Calculated properties

We ran r2SCAN+rVV10 on C4H7CuNO5 in P21/c and found that its 2p-projected electron count per C site in the occupied bands is 2.2, its occupied C 2p band center relative to the valence band maximum is -5.97 eV, its 2p-projected electron count per O site in the occupied bands is 4.8 and its occupied O 2p band center relative to the valence band maximum is -4.18 eV.
We ran r²SCAN on Y10Si3Sb3 in P-62m and found that its 4d-projected electron count per Y site in the occupied bands is 2.1, its normalized first moment of the occupied Y 4d projected density of states about E$_{F}$ is -1.95 eV, its 3p-projected electron count per Si site in the occupied bands is 3.2, its normalized first moment of the occupied Si 3p projected density of states about E$_{F}$ is -2.15 eV, its 5s-projected electron count per Sb site in the occupied bands is 1.4 and its normalized first moment of the occupied Sb 5s projected density of states about E$_{F}$ is -10.13 eV.
We ran r2SCAN+rVV10 on C6H6F4N2O3 in P21 and found that its 2p-projected electron count per N site in the occupied bands is 3.6, its occupied N 2p band center relative to the valence band maximum is -6.11 eV, its 2p-projected electron count per F site in the occupied bands is 5.3 and its occupied F 2p band center relative to the valence band maximum is -5.91 eV.
We ran r2SCAN+rVV10 on C$_{8}$H$_{8}$N$_{2}$O$_{4}$S$_{2}$ in #2 and found that its 2p-projected electron count per C site in the occupied bands is 2.9, its occupied C 2p band center relative to the valence band maximum is -4.02 eV, its 1s-projected electron count per H site in the occupied bands is 0.6, its occupied H 1s band center relative to the valence band maximum is -4.96 eV, its 2p-projected electron count per O site in the occupied bands is 4.8 and its occupied O 2p band center relative to the valence band maximum is -2.91 eV.
When Cs4FeSbCl12 in P4/mmm is calculated with r2SCAN+U+rVV10, the 5p-projected electron count per Cs site in the occupied bands is 6.0, the occupied Cs 5p band center relative to the valence band maximum is -6.32 eV, the 3d-projected electron count per Fe site in the occupied bands is 5.8, the occupied Fe 3d band center relative to the valence band maximum is -5.57 eV, the 5s-projected electron count per Sb site in the occupied bands is 1.3 and the occupied Sb 5s band center relative to the valence band maximum is -11.35 eV.
We ran r²SCAN on YIrAl$_{4}$Si$_{2}$ in #123 and found that its 4d-projected electron count per Y site in the occupied bands is 2.1, its normalized first moment of the occupied Y 4d projected density of states about E$_{F}$ is -3.22 eV, its 5d-projected electron count per Ir site in the occupied bands is 8.3, its normalized first moment of the occupied Ir 5d projected density of states about E$_{F}$ is -3.81 eV, its 3p-projected electron count per Al site in the occupied bands is 2.0 and its normalized first moment of the occupied Al 3p projected density of states about E$_{F}$ is -4.53 eV.
We ran r²SCAN on Ta$_{6}$CrGa$_{2}$ in #189 and found that its 5d-projected electron count per Ta site in the occupied bands is 4.0, its normalized first moment of the occupied Ta 5d projected density of states about E$_{F}$ is -2.07 eV, its 3d-projected electron count per Cr site in the occupied bands is 5.2, its normalized first moment of the occupied Cr 3d projected density of states about E$_{F}$ is -1.90 eV, its 4s-projected electron count per Ga site in the occupied bands is 1.1 and its normalized first moment of the occupied Ga 4s projected density of states about E$_{F}$ is -7.21 eV.
When Al1 Bi2 Y6 in P6̄2m is calculated with r2SCAN+rVV10, the 6p-projected electron count per Bi site in the occupied bands is 3.8 and the normalized first moment of the occupied Bi 6p projected density of states about E$_{F}$ is -3.24 eV.
We ran r²SCAN on Cu(NO$_{3}$)$_{2}$ in #31 and found that its 3d-projected electron count per Cu site in the occupied bands is 9.3, its occupied Cu 3d band center relative to the valence band maximum is -2.08 eV, its 2p-projected electron count per N site in the occupied bands is 1.8, its occupied N 2p band center relative to the valence band maximum is -8.49 eV, its 2p-projected electron count per O site in the occupied bands is 4.5 and its occupied O 2p band center relative to the valence band maximum is -4.07 eV.
We ran r2SCAN+rVV10 on NaLuCl$_{4}$ in #60 and found that its 5d-projected electron count per Lu site in the occupied bands is 1.7, its 4f-projected electron count per Lu site in the occupied bands is 14, its occupied Lu 4f band center relative to the valence band maximum is -2.64 eV, its 3p-projected electron count per Cl site in the occupied bands is 5.5 and its occupied Cl 3p band center relative to the valence band maximum is -1.31 eV.
When Y$_{2}$ZnAl in #225 is calculated with r²SCAN, the 4d-projected electron count per Y site in the occupied bands is 2.3, the normalized first moment of the occupied Y 4d projected density of states about E$_{F}$ is -1.81 eV, the 3d-projected electron count per Zn site in the occupied bands is 9.9, the normalized first moment of the occupied Zn 3d projected density of states about E$_{F}$ is -7.23 eV, the 3p-projected electron count per Al site in the occupied bands is 2.6 and the normalized first moment of the occupied Al 3p projected density of states about E$_{F}$ is -1.76 eV.
We ran r²SCAN on CaZr$_{4}$Rh$_{5}$ in #123 and found that its 4d-projected electron count per Zr site in the occupied bands is 2.9, its normalized first moment of the occupied Zr 4d projected density of states about E$_{F}$ is -3.10 eV, its 4d-projected electron count per Rh site in the occupied bands is 8.4 and its normalized first moment of the occupied Rh 4d projected density of states about E$_{F}$ is -3.02 eV.